Simulation summary

According to r2SCAN, K₂AgNbO₄ (I4̄) has an electron effective mass in the ab plane of 0.78 mₑ and a me* along c of 0.87 mₑ.